With SevenNet-l3i5 (machine-learned potential), we obtain for Sn3SiO8 (C2) a unit-cell volume of 321.3 Å³ and a number of formula units Z of 2. Calculations on AgCoZr4 (I422) with DFT-PBE yield a cell volume of 237.5 Å³, a number of formula units Z of 2 and a volume per atom of 19.80 Å³. Calculations on Bi2Rh3 (C2/m) with r2SCAN+rVV10 yield a volume of the conventional unit cell of 202.3 Å³ and a number of atoms in the cell of 10. With DFT-HSE06, we obtain for MnAu6Cd2 (C2/m) (remark: not the ground state) a volume of the conventional unit cell of 323.1 Å³ and a number of atoms in the cell of 18. With DFT (LDA), we obtain for RhIrHfMg (F-43m) a volume of the conventional unit cell (16 atoms) of 245.6 Å³. With DFT-r2SCAN, we obtain for Hg6S2SeTe3 (Pmmm) a volume of the conventional unit cell of 302.8 Å³ and a number of atoms in the cell of 12. Calculations on ZrV3Co2 (Fmm2) with DFT-r2SCAN yield a cell volume (24 atoms) of 331.1 Å³. Calculations on Ga2In2SSe3 (Cm) with r2SCAN+D3(BJ) yield a unit-cell volume of 418.5 Å³, a number of formula units Z of 2 and a volume per atom of 26.15 Å³. With vdW-DF2, we obtain for PdTiGe (F-43m) a volume of the unit cell (Z = 4) of 230.2 Å³. Calculations on Ru5Rh (C2/m) with DFT-r2SCAN yield a unit cell volume of 324.5 Å³ and a number of atoms in the cell of 24. With DFT-r2SCAN, we obtain for B2 AlIr a volume of the unit cell of 26.80 Å³ and a number of atoms in the cell of 2. With PET-OMAD-S (machine-learned potential), we obtain for NaK3C4N4 (Fmm2) a unit cell volume (48 atoms) of 982.5 Å³.